First-principles data

r²SCAN gives tetragonal LaY₂SnN in P4/mmm a ⟨ε_2^inter⟩ (800–2500 nm) of 18.

r2SCAN+rVV10 gives trigonal AgCdScCl₆ in P3̄1c a V/N of 24 Å³/atom.

r²SCAN gives rhombohedral Y₂MnRu₃ in R3̄m a V/N of 18 Å³/atom.

r2SCAN+SOC gives electrons in V2WO8 in Cm a Seebeck coefficient S at T = 600 K and doping concentration 1e+18 cm⁻³ of -695 μV/K, a Seebeck coefficient S at T = 600 K and doping concentration 1e+19 cm⁻³ of -497 μV/K, a Seebeck coefficient S at T = 600 K and doping concentration 1e+20 cm⁻³ of -301 μV/K and a Seebeck coefficient S at T = 600 K and doping concentration 1e+21 cm⁻³ of -115 μV/K.

r²SCAN predicts that hexagonal ScWB₄ in P6/mmm (remark: metallic, and in good metals electrons carry most of the heat) has a ratio of bulk to shear moduli (K/G) of 1.17, a longitudinal sound velocity of 8.26 km s⁻¹, a S-wave velocity V_S of 5.22 km s⁻¹, an average elastic wave velocity v_m of 5.74 km s⁻¹, a Debye temperature θ_D of 817 K and a minimum phonon thermal conductivity of 2.4 W/(m K).

DFT-LDA gives monoclinic Rb₂HOBr (010) in P2₁/m (4.4 Å film) (remark: doubtful: it includes the strain energy of another functional's geometry) a γ_surf of 0.2 J/m^2.

r²SCAN predicts that orthorhombic ordered Zr₀.₅Ti₀.₅O₂ in P2₁2₁2 has a position of the strongest Raman peak of 489 cm⁻¹, a percentage share of the strongest Raman line in the spectrum's area of 13, a Raman scattering efficiency S of the strongest mode of 370 ×10⁻⁹ per cm per sr, a spectrally integrated Raman efficiency (all bands) of 2800 ×10⁻⁹ per cm per sr and an average electronic contribution to the dielectric constant of 5.65.

r²SCAN gives tetragonal TiMn₂Ga₅ in I4/mmm a shear modulus of elasticity of 73.1 GPa, a Young's modulus of elasticity of 175 GPa, a ν of 0.20, a ρ_calc of 7.24 g/cm³, a modulus of hydrostatic compression of 97.0 GPa and an A^U of 0.00.

r²SCAN gives tetragonal PdPtZn in I4mm a small-sphere absorption in water over the 400–700 nm range of 21 μm²/μm³ and a small-sphere absorption in water over the 700–1350 nm range of 5.1 μm²/μm³.

r2SCAN+rVV10 shifted to the HSE06 gap gives tetragonal Fr₂CuBrCl₆ in I4/mmm a static refractive index n(0) of 2.50, a high-frequency dielectric constant of 6.23, an optical anisotropy Δn in the long-wavelength limit of 0.426, a birefringence (λ = 589 nm) of 1.508, a lowest photon energy with direct absorption coefficient α_dir ≥ 1 μm⁻¹ of 1.43 eV and a theoretical absorption onset energy minus bandgap of 0.01 eV.

HSE gives Cs2TeI4 in I4/mmm a theoretical largest eigenvalue gap in the neighborhood of the Fermi level of 2.423 eV and a theoretical ε(lowest unoccupied) − ε(highest occupied) of 2.423 eV.

r²SCAN predicts that hexagonal Sc₃Zr₃IrTe₂ in P6̄2m has a Zr quadrupolar coupling constant C_Q (absolute value) of 26.7 MHz, a highest pure quadrupole resonance frequency of zirconium of 7.45 MHz, a V_zz at the Te nucleus of -10.2 ×10²¹ V/m² and a tellurium electric field gradient (EFG) asymmetry parameter of 0.00.

r²SCAN gives orthorhombic Ag₃PbGe₄P₆ in Fmm2 a V/N of 21 Å³/atom.

HSE gives a v_Ni⁰ center in trigonal Zr₂Pd₃NiAl₂ in P3m1 (32-atom cell, from the pure elements) (remark: doubtful: it includes the strain energy of another functional's geometry) a formation enthalpy of 2.1 eV.

r2SCAN with HSE06 band edges predicts that Al on Mg's site in normal spinel Mg2TiO4 in Fd-3m (remark: further charges may be stable) has a 0–0 transition energy for hole capture starting from charge state 0 of 5.33 eV, a d_FC (hole capture, initial charge state 0) of 0.37 eV, a mean phonon energy ħω for hole capture at q = 0 of 85 meV, a S (Huang–Rhys, lower bound) for h⁺ capture at q = 0 of 4.4, a ΔE_b (classical, nonradiative hole capture, q = 0) of 16.42 eV and an emission peak energy for radiative hole capture in charge state 0 of 4.95 eV.

r2SCAN+rVV10 predicts that Rb4VTe4 in P42/nmc has a μ_0M_s of 0.030 T.